Simulation summary

[DD-r²SCANH with spin-orbit coupling] monoclinic TiTeO5 (space group P21/c, #14): excess of the least direct gap over the band gap by DD-r2SCANH = 0.15 eV
[DD-r²SCANH with spin-orbit coupling] monoclinic AuPO4 (space group C2/c, #15): excess of the least direct gap over the band gap by DD-r2SCANH = 0.01 eV